Simulation summary

1. Sc6GaN7 [I4/mmm]: N12 unit cell volume (Z = 2) 302.2 Å³, volume per atom 10.79 Å³
2. BaFeTe3 [P-1, No. 2]: r2SCAN meta-GGA cell volume (Z = 2) 353.3 Å³
3. V4Mo2O13 [P1]: r2SCAN+U unit cell volume (19 atoms) 235.6 Å³, volume per atom 12.40 Å³
4. TaVGa [Imma, No. 74]: r2SCAN meta-GGA conventional cell volume 181.8 Å³, number of atoms in the cell 12, volume per atom 15.15 Å³
5. NbS [P-6m2, No. 187]: r2SCAN meta-GGA unit cell volume 31.26 Å³, number of atoms in the cell 2
6. Sc4NiRh2Zn [R-3m, No. 166]: r2SCAN meta-GGA cell volume V (hexagonal axes) 403.4 Å³, number of formula units Z 3
7. Ga2AlP3 [Imm2, No. 44]: DFT (PBEsol) volume of the unit cell 242.8 Å³, number of atoms in the cell 12, volume per atom 20.23 Å³
8. V2OF9 [Cm, No. 8]: r2SCAN+U+rVV10 volume of the conventional unit cell 638.4 Å³, number of formula units Z 4
9. Cd5S2Se3 [C2/m, No. 12]: DFT (PBEsol) unit cell volume 426.8 Å³, number of formula units Z 2
10. HfSiC2 [P3m1]: r2SCAN meta-GGA unit cell volume 209.4 Å³, number of atoms in the cell 16
11. GdAlWO6 [Pna21, No. 33]: HSE06 hybrid DFT cell volume (Z = 4) 402.8 Å³
12. CaMg2Ni2 [I4/mmm, No. 139]: r2SCAN meta-GGA unit cell volume (Z = 2) 189.0 Å³, volume per atom 18.90 Å³
13. MgNb2Rh3 [P4/mmm]: HISS unit-cell volume 90.83 Å³, number of atoms in the cell 6, volume per atom 15.14 Å³
14. CsSmW2O8 [C2/c, No. 15]: r2SCAN meta-GGA volume of the conventional unit cell (Z = 4) 676.8 Å³
15. In7RuV8O32 [C2/m]: HSE06 hybrid DFT conventional cell volume 1289 Å³, number of atoms in the cell 96
16. InUBr6 [R-3, No. 148]: r2SCAN+U conventional cell volume (hexagonal axes, Z = 3) 897.6 Å³
17. Ti2NbCu3 [P-6m2, No. 187]: r2SCAN meta-GGA cell volume V 86.97 Å³, number of atoms in the cell 6, volume per atom 14.50 Å³
18. V3P [P42/n, No. 86]: r2SCAN meta-GGA unit cell volume (Z = 8) 407.4 Å³, volume per atom 12.73 Å³
19. BaCuGa3 [I4mm, No. 107]: r2SCAN+D3(BJ)-ATM volume of the unit cell (Z = 2) 209.7 Å³, volume per atom 20.97 Å³
20. C6H10O3 [P32, No. 145]: r2SCAN+rVV10 conventional cell volume 469.7 Å³, number of formula units Z 3, volume per atom 8.240 Å³
21. CuInCr4S8 [F-43m]: r2SCAN meta-GGA unit cell volume (56 atoms) 1023 Å³
22. Ti3Mo [Immm, No. 71]: HSE06 hybrid DFT unit cell volume 132.6 Å³, number of atoms in the cell 8
23. FeSO4 [Pnma]: r2SCAN+D3 (remark: D3 may have made this false) volume of the conventional unit cell (24 atoms) 279.4 Å³
24. MgAl38SiSb40 [P-42m, No. 111]: r2SCAN+rVV10 cell volume 2342 Å³, number of atoms in the cell 80